First-principles data

## orthorhombic ErNi5B2 (Immm)
DFT (r2SCAN) results
absolute ratio of negative- to positive-Grüneisen mode contributions to thermal expansion at 300 K, calculated with r²SCAN: 0.00 %
fully quasi-harmonic mean linear thermal expansivity at T = 300 K computed with r2SCAN: 10.6 ppm/K